Simulation summary

crystal	space group	theory	result
Sc5Zn2Ga5	Immm	r²SCAN	unit cell volume (24 atoms) 440.2 Å³
K3WP3	Cmc21	r2SCAN+rVV10	conventional cell volume 871.9 Å³; number of atoms in the cell 28